Ni4MgSr2Ge3 (P-4m2); DFT-r2SCAN; mean Bader atomic volume of strontium: 17.5 Å^3; mean Bader atomic volume of magnesium: 6.7 Å^3; mean Bader atomic volume of nickel: 17.9 Å^3; mean Bader atomic volume of germanium: 21.1 Å^3
In3Al2P2Bi3 (R3m); DFT-PBEsol; N(E) within ~0.2 eV of E_F: 0.137 states/eV per atom
Tl2Sr4N (I4_1/amd); DFT-r2SCAN; bulk modulus B: 35 GPa
Sr2Pt3AuAl4 (P-4m2); DFT-r2SCAN; mean net atomic charge of Sr from Bader analysis: 1.42 e; mean net atomic charge of Pt from Bader analysis: -2.71 e; mean net atomic charge of Au from Bader analysis: -1.69 e; mean net atomic charge of Al from Bader analysis: 1.75 e
Fe8Si (I4/mmm), (001) slab; DFT-r2SCAN; surface formation energy: 2.36 J m-2
Bi2La6Te3S (C2/m); r2SCAN+rVV10; product of resistivity and electron mean free path along the least favourable axis: 74.7 ×10⁻¹⁶ Ω m²
spinel Fe2MnO4; vdW-DF3-opt2; spin magnetic moment μ_S on the manganese atom: 2.93 Bohr magnetons; spin magnetic moment μ_S on the iron atom: 3.54 Bohr magnetons [measured: ordered moment = 4.6 μB (spinel, powder, for Mn, 4.2 K, mean over tetrahedral A site, about 81% Mn, rest Fe, neutron diffraction), ordered moment = 4.6 μB (spinel, for Fe, 4.2 K, octahedral B site, neutron diffraction)]
MnCeCsO3 (Cmcm); r2SCAN+U; elastic stiffness constant C11: 133 GPa; elastic stiffness constant C12: 18.3 GPa; elastic stiffness constant C13: 39.6 GPa; elastic stiffness constant C22: 50.1 GPa; elastic stiffness constant C23: 21.9 GPa; elastic stiffness constant C33: 90.8 GPa
PbMg2F6 (P-31m); AFQMC on cohesion (against r2SCAN); change in cohesive energy on going from DFT to auxiliary-field QMC: 0.00 eV atom⁻¹
Ga3Pd4Mg2 (C2/m); DFT-r2SCAN; elastic stiffness constant C46: 16.6 GPa
Na2GeTeO6 (P-31c), at 300 K; DFT-r2SCAN; cubic anharmonic force as a percentage of the harmonic force at classical thermal displacements: 13; four-phonon scattering as a percentage of all scattering of heat-carrying phonons: 8; wave-like tunneling share of κ_L in percent: 4
Pt2TiHf3N (Immm); DFT-r2SCAN; mean interband ε″ (800–2500 nm): 31
scheelite-type KIO4; r2SCAN shifted to the HSE06 gap; threshold energy for direct absorption of 1 per micrometer: 4.53 eV; calculated absorption onset relative to the band gap: 0.09 eV; threshold energy for direct absorption of 10 per micrometer: 5.01 eV; optical absorption coefficient for vertical transitions at a wavelength of 589 nm: 0.00 per μm; η_max of an ideal 0.5 μm thick solar cell (direct transitions only): 0.0 %
C10H19N2O4P (P2_1); r2SCAN+rVV10; mean Bader atomic volume of carbon: 7.6 Å^3; mean Bader atomic volume of hydrogen: 6.8 Å^3; mean Bader atomic volume of phosphorus: 3.8 Å^3; mean Bader atomic volume of oxygen: 16.3 Å^3; mean Bader atomic volume of nitrogen: 14.2 Å^3
IrBiSr2O6 (P2_1/c), (010) slab, O termination above O and Sr; DFT-r2SCAN; magnetization integrated within the sphere around each topmost Ir atom: 0.69 Bohr magnetons
C34H32N2O4 (P-1); r2SCAN+rVV10 shifted to the HSE06 gap; calculated absorption onset relative to the band gap: 0.00 eV; threshold energy for direct absorption of 10 per micrometer: 2.58 eV; optical absorption coefficient for vertical transitions at a wavelength of 589 nm: 0.00 per μm; η_max of an ideal 0.5 μm thick solar cell (direct transitions only): 10.3 %
ScGa2N3 (Imm2); DFT-r2SCAN (remark: doubtful); orientationally averaged effective hole mass (harmonic average): 2.003 m_e
C2/c Ta2O5(100) on P63/mmc MoSe2(0001); r2SCAN+rVV10; ideal work of separation (W_sep): 0.43 J m-2; d_min (film–substrate): 3.06 Å; interface dipole: 0.33 eV
Sn3Pt2PdY3 (P-62m); DFT-r2SCAN; first-neighbor distance r(Pd–Sn): 2.78 Å; first-neighbor distance r(Pt–Sn): 2.82 Å; first-neighbor distance r(Y–Pt): 3.03 Å
TaSb2 (10-1) (C2/m) on a SrGd2O4 (001) (Pnma) substrate; r2SCAN+rVV10 with HSE06 band edges (remark: this method failed a lab check: a barrier's change between two metals on one substrate; 4f levels left out); barrier height Φ_Bn: 2.53 eV; barrier height Φ_Bp: 2.55 eV
CaYAuZn (P4mm); DFT-r2SCAN; optical absorption per unit volume of a small spherical particle in water between 400 and 700 nm: 30 μm²/μm³; optical absorption per unit volume of a small spherical particle in water between 700 and 1350 nm: 5.6 μm²/μm³
CoPt2Pd2 (I4/mmm), (110) surface, 7.6 Å film; DFT-r2SCAN; magnetization M: 0.66 μB per atom
Ag4Mg3Ca (P4/mmm); DFT-r2SCAN; Ca-site V_zz: -0.28 ×10²¹ V/m²; Ca-site field-gradient asymmetry parameter: 0.00; magnitude of C_Q(Ca): 0.275 MHz; frequency of the uppermost Ca NQR line: 0.059 MHz; Ag-site V_zz: 1.69 ×10²¹ V/m²; Ag-site field-gradient asymmetry parameter: 0.55
SmRh (111) (Pm-3m)/WSe2 (0001) (P6_3/mmc) stack; r2SCAN+rVV10 (remark: this method failed a lab check: work of separation); ideal work of separation (W_sep): 1.05 J m-2
TcPbF6 (C2/m); DFT-HSE06; calculated minimum vertical gap between the valence and conduction bands: 4.38 eV
InY2CaO (P4/mmm); DFT-r2SCAN; reflectance (λ = 450 nm): 47 %; reflectance (λ = 550 nm): 55 %; reflectance (λ = 633 nm): 53 %; reflectance (λ = 650 nm): 53 %
Co2NbScSb2 (Pmn2_1); DFT-r2SCAN; mean Bader atomic volume of scandium: 11.0 Å^3; mean Bader atomic volume of niobium: 15.1 Å^3; mean Bader atomic volume of cobalt: 15.4 Å^3; mean Bader atomic volume of antimony: 25.0 Å^3
Ni3Rb2S4 (P6_3/mmc); DFT-r2SCAN; ΔE_hull: 0.0 meV per atom; cohesive energy: 3.91 eV atom⁻¹; ρ: 3.77 g/cc
NaFeSb2O6 (R3); PBEsol+DMFT (remark: not the ground state); long-time d-shell moment in the paramagnet (maximum over sites): 4.708 Bohr magnetons; highest instantaneous on-site magnetic moment of the d electrons: 4.735 Bohr magnetons
NpBa2K2O6 (C2/m); r2SCAN+U; depth of the opposite-spin VBM below the overall VBM: 0.14 eV; energy separation between the spin-up and spin-down conduction band minima: 0.17 eV
Mg3HgSe2Te2 (R3m); DFT-HSE06 (remark: without LO-TO splitting); ω_max(Γ): 306 cm-1
CuLuSrSeS2 (Cmcm); DFT-r2SCAN; first-neighbor distance r(Cu–S): 2.30 Å; first-neighbor distance r(Cu–Se): 2.46 Å; first-neighbor distance r(Lu–S): 2.70 Å; first-neighbor distance r(Sr–S): 3.07 Å